Simulation summary

NiRhO4 in Cmmm / r²SCAN+U / EFG tensor eigenvalue Vzz for Ni 0.52 ×10²¹ V/m² / asymmetry parameter of the electric field gradient at Ni 0.04 / magnitude of e²qQ/h at the Ni site 2.05 MHz / frequency of the uppermost Ni NQR line 1.03 MHz / EFG tensor eigenvalue Vzz for Rh -6.42 ×10²¹ V/m² / asymmetry parameter of the electric field gradient at Rh 0.45
YWO4Br in C2/m / DFT-r2SCAN / EFG tensor eigenvalue Vzz for Y 4.31 ×10²¹ V/m² / asymmetry parameter of the electric field gradient at Y 0.60 / EFG tensor eigenvalue Vzz for W 18.6 ×10²¹ V/m² / asymmetry parameter of the electric field gradient at W 0.27 / EFG tensor eigenvalue Vzz for Br 9.33 ×10²¹ V/m² / asymmetry parameter of the electric field gradient at Br 0.36
Ti3SiN in Cmcm / DFT-r2SCAN / EFG tensor eigenvalue Vzz for Si 2.85 ×10²¹ V/m² / asymmetry parameter of the electric field gradient at Si 0.50 / EFG tensor eigenvalue Vzz for N 0.78 ×10²¹ V/m² / asymmetry parameter of the electric field gradient at N 0.97 / magnitude of e²qQ/h at the N site 0.385 MHz / frequency of the uppermost N NQR line 0.382 MHz
Mg2In2Sn in C2/c / DFT-r2SCAN / EFG tensor eigenvalue Vzz for Mg 0.22 ×10²¹ V/m² / asymmetry parameter of the electric field gradient at Mg 0.78 / magnitude of e²qQ/h at the Mg site 1.05 MHz / frequency of the uppermost Mg NQR line 0.287 MHz / EFG tensor eigenvalue Vzz for In 5.48 ×10²¹ V/m² / asymmetry parameter of the electric field gradient at In 0.71
Pd8Si in I4/mmm / DFT-r2SCAN / EFG tensor eigenvalue Vzz for Si 0.36 ×10²¹ V/m² / asymmetry parameter of the electric field gradient at Si 0.00
C12H14O2S in P2_1 / r²SCAN+rVV10 / EFG tensor eigenvalue Vzz for S -18.5 ×10²¹ V/m² / asymmetry parameter of the electric field gradient at S 0.28 / magnitude of e²qQ/h at the S site 31.1 MHz / frequency of the uppermost S NQR line 15.7 MHz
SmBCO (Ba2SmCu3O7) / DFT-r2SCAN / EFG tensor eigenvalue Vzz for Ba -10.3 ×10²¹ V/m² / asymmetry parameter of the electric field gradient at Ba 0.89 / magnitude of e²qQ/h at the Ba site 58.7 MHz / frequency of the uppermost Ba NQR line 33.0 MHz
Y5Al2Te in I4/mcm / DFT-r2SCAN / EFG tensor eigenvalue Vzz for Al 1.22 ×10²¹ V/m² / asymmetry parameter of the electric field gradient at Al 0.89 / magnitude of e²qQ/h at the Al site 4.33 MHz / frequency of the uppermost Al NQR line 1.17 MHz / EFG tensor eigenvalue Vzz for Te 3.61 ×10²¹ V/m² / asymmetry parameter of the electric field gradient at Te 0.00
Rb3Ac3NpSe8 in R-3m / r²SCAN+rVV10 / EFG tensor eigenvalue Vzz for Rb -3.40 ×10²¹ V/m² / asymmetry parameter of the electric field gradient at Rb 0.06 / magnitude of e²qQ/h at the Rb site 11.0 MHz / frequency of the uppermost Rb NQR line 5.48 MHz / EFG tensor eigenvalue Vzz for Ac 15.7 ×10²¹ V/m² / asymmetry parameter of the electric field gradient at Ac 0.35
β-LaB5O9 / DFT-r2SCAN / EFG tensor eigenvalue Vzz for La -8.99 ×10²¹ V/m² / asymmetry parameter of the electric field gradient at La 0.88 / magnitude of e²qQ/h at the La site 44.8 MHz / frequency of the uppermost La NQR line 8.79 MHz
Cs3PbCd2Br9 in P-3m1 / r²SCAN+rVV10 / EFG tensor eigenvalue Vzz for Pb -0.05 ×10²¹ V/m² / asymmetry parameter of the electric field gradient at Pb 0.00 / EFG tensor eigenvalue Vzz for Cd 0.27 ×10²¹ V/m² / asymmetry parameter of the electric field gradient at Cd 0.00
HfTi2Ni3PdAs4 in Pm / DFT-r2SCAN / EFG tensor eigenvalue Vzz for Hf -8.17 ×10²¹ V/m² / asymmetry parameter of the electric field gradient at Hf 0.24 / magnitude of e²qQ/h at the Hf site 666 MHz / frequency of the uppermost Hf NQR line 142 MHz
CoSn2O5 in Cmcm / r²SCAN+U / EFG tensor eigenvalue Vzz for Co 7.15 ×10²¹ V/m² / asymmetry parameter of the electric field gradient at Co 0.44 / magnitude of e²qQ/h at the Co site 72.6 MHz / frequency of the uppermost Co NQR line 15.3 MHz / EFG tensor eigenvalue Vzz for Sn -4.94 ×10²¹ V/m² / asymmetry parameter of the electric field gradient at Sn 0.30
RbTlCuCl5 in C2/c / r²SCAN+U+rVV10 / EFG tensor eigenvalue Vzz for Rb 4.94 ×10²¹ V/m² / asymmetry parameter of the electric field gradient at Rb 0.11 / magnitude of e²qQ/h at the Rb site 16.0 MHz / frequency of the uppermost Rb NQR line 7.99 MHz / EFG tensor eigenvalue Vzz for Tl -3.20 ×10²¹ V/m² / asymmetry parameter of the electric field gradient at Tl 0.90
Li5TaO5 in C2/c / DFT-r2SCAN / EFG tensor eigenvalue Vzz for Ta 26.4 ×10²¹ V/m² / asymmetry parameter of the electric field gradient at Ta 0.15 / magnitude of e²qQ/h at the Ta site 2023 MHz / frequency of the uppermost Ta NQR line 432 MHz
Sc5Ru4Cd in P4/mmm / DFT-r2SCAN / EFG tensor eigenvalue Vzz for Cd -4.10 ×10²¹ V/m² / asymmetry parameter of the electric field gradient at Cd 0.00